{"compound": "Ga2HfTaN5", "space_group": "#29", "method": "r²SCAN", "unit cell volume (Z = 8) [Å³]": 828.0}
{"compound": "BaMgYTaO6", "space_group": "#216", "method": "HSE", "unit cell volume [Å³]": 505.2, "number of formula units Z": 4, "volume per atom [Å³]": 12.63}
{"compound": "Pb4ZrSb3O13", "space_group": "#160", "method": "r²SCAN", "unit cell volume (hexagonal axes, 63 atoms) [Å³]": 912.2, "volume per atom [Å³]": 14.48}
{"compound": "CaMgScAg3", "space_group": "#139", "method": "r²SCAN", "unit cell volume (24 atoms) [Å³]": 505.9, "volume per atom [Å³]": 21.08}
{"compound": "Co2Ni3Si10", "space_group": "#166", "method": "DFT-LDA", "unit cell volume (hexagonal axes, 45 atoms) [Å³]": 561.4}
{"compound": "ScInN2", "space_group": "C2/m", "method": "GGA-PBEsol", "unit cell volume [Å³]": 284.4, "number of formula units Z": 6}
{"compound": "ScGe2", "space_group": "#63", "method": "PET-OMAD-S (machine-learned potential)", "unit cell volume [Å³]": 212.8, "number of formula units Z": 4}
{"compound": "Ag3PdNi", "space_group": "#10", "method": "MACE-MPA-0 (machine-learned potential)", "unit cell volume (Z = 2) [Å³]": 160.9, "volume per atom [Å³]": 16.09}
{"compound": "Ba2MnTcO6", "space_group": "#160", "method": "r2SCAN+U", "unit cell volume (hexagonal axes, 60 atoms) [Å³]": 798.6}
{"compound": "MoPt", "space_group": "#51", "method": "r²SCAN", "unit cell volume [Å³]": 60.48, "number of atoms in the cell": 4}
{"compound": "Sn3Ge2Pb", "space_group": "#44", "method": "PET-OMAD-S (machine-learned potential)", "unit cell volume [Å³]": 378.1, "number of atoms in the cell": 12}
{"compound": "Cu2ZnSnO4", "space_group": "#164", "method": "SevenNet-l3i5 (machine-learned potential)", "unit cell volume (Z = 1) [Å³]": 109.5, "volume per atom [Å³]": 13.69}
{"compound": "Ta3W5B7", "space_group": "#38", "method": "r²SCAN", "unit cell volume (Z = 2) [Å³]": 336.3}
{"compound": "La2Co2O3S2", "space_group": "I4/mmm", "method": "r²SCAN", "unit cell volume (18 atoms) [Å³]": 287.1, "volume per atom [Å³]": 15.95}
{"compound": "Cs5AgCl4", "space_group": "#139", "method": "GGA-PBEsol", "unit cell volume (Z = 2) [Å³]": 851.7}
{"compound": "Sr2CaRu3O9", "space_group": "P4/mmm", "method": "r2SCAN+D3(BJ)-ATM", "unit cell volume [Å³]": 180.0, "number of formula units Z": 1}